Computed values

We ran DFT-PBE on Sr2ScSn2 (Cmmm) and found that its unit-cell volume is 659.6 Å³ and its number of atoms in the cell is 20. We ran r2SCAN+rVV10 on Ga2CrTe4 (P-3m1) and found that its unit-cell volume is 206.3 Å³ and its number of formula units Z is 1. We ran DFT-r2SCAN on monoclinic intermetallic Ni3Al2ZnGa (C2/m, No. 12) and found that its unit-cell volume is 182.9 Å³ and its number of formula units Z is 2. When L21 Co2FeSi is calculated with DFT-r2SCAN, the unit-cell volume (Z = 4) is 175.7 Å³ and the volume per atom is 10.98 Å³. We ran DFT-r2SCAN on Cd2STe (P4/mmm) and found that its unit-cell volume is 97.99 Å³ and its number of formula units Z is 1. We ran BEEF-vdW on orthorhombic niobium germanide (Nb5Ge) (Cmmm, No. 65) and found that its unit-cell volume is 212.2 Å³ and its number of formula units Z is 2. When hexagonal MoP2 (molybdenum diphosphide) (P6_3/mmc, No. 194) is calculated with PET-OMAD-S (machine-learned potential), the unit-cell volume is 95.67 Å³, the number of atoms in the cell is 6 and the volume per atom is 15.94 Å³. When monoclinic FeC2N2S2 (C2/m, No. 12) is calculated with DFT (LDA) (remark: doubtful), the unit-cell volume (Z = 2) is 186.6 Å³ and the volume per atom is 13.33 Å³. When MgPb2SnTe2S2 (P2/m) is calculated with DFT-PBEsol, the unit-cell volume (Z = 1) is 218.6 Å³. We ran DFT-PBEsol on Cs2ScAlF4Cl4 (I4/mmm) and found that its unit-cell volume (24 atoms) is 525.9 Å³. We ran r2SCAN+U on tetragonal strontium manganese hafnium oxide (Sr2MnHfO6) (I4/m, No. 87) and found that its unit-cell volume is 245.4 Å³, its number of formula units Z is 2 and its volume per atom is 12.27 Å³. When monoclinic CaIBr (calcium bromide iodide) (P2_1/c, No. 14) is calculated with r2SCAN+rVV10, the unit-cell volume is 387.8 Å³ and the number of atoms in the cell is 12. When trigonal In2BP2Sb (P3m1, No. 156) is calculated with PBEsol+D3(BJ), the unit-cell volume is 132.7 Å³ and the number of atoms in the cell is 6. We ran PET-OMAD-S (machine-learned potential) on monoclinic yttrium aluminum nitride (YAl3N4) (Cm, No. 8) and found that its unit-cell volume is 195.0 Å³ and its number of atoms in the cell is 16. We ran DFT-PBEsol on tetragonal barium tin hafnium oxide (BaSnHf2O6) (P4/mmm, No. 123) and found that its unit-cell volume (10 atoms) is 141.4 Å³. When orthorhombic BaSrHfTiO6 (Pmmm, No. 47) is calculated with DFT-r2SCAN, the unit-cell volume (10 atoms) is 132.9 Å³. We ran DFT-HSE06 on orthorhombic strontium calcium zirconium oxide (SrCaZr2O6) (Imm2, No. 44) and found that its unit-cell volume is 268.5 Å³, its number of formula units Z is 2 and its volume per atom is 13.43 Å³. We ran DFT-r2SCAN on t-lanthanum niobate and found that its unit-cell volume (Z = 4) is 338.8 Å³. We ran DFT-r2SCAN on triclinic CdSiO3 (cadmium metasilicate) (P-1, No. 2) and found that its unit-cell volume (Z = 6) is 381.6 Å³. We ran r2SCAN+D4 on rhombohedral Sc2Se3 (scandium(III) selenide) (R-3m, No. 166) and found that its unit-cell volume (hexagonal axes) is 364.8 Å³ and its number of atoms in the cell is 15. We ran DFT-r2SCAN on Na4Al3Ge3O12(OH) sodalite (R3c, No. 161) and found that its unit-cell volume (hexagonal axes, 144 atoms) is 2102 Å³ and its volume per atom is 14.60 Å³. We ran DFT-HSE06 on monoclinic gallium chromium oxide (GaCrO3) (C2/m, No. 12) and found that its unit-cell volume is 210.8 Å³ and its number of formula units Z is 4. We ran DFT-r2SCAN on monoclinic hafnium zirconium carbide (HfZr4C4) (P2/c, No. 13) and found that its unit-cell volume is 1040 Å³ and its number of formula units Z is 8. When hexagonal Hf2BP (P6_3/mmc, No. 194) is calculated with DFT-r2SCAN, the unit-cell volume is 129.0 Å³, the number of atoms in the cell is 8 and the volume per atom is 16.12 Å³.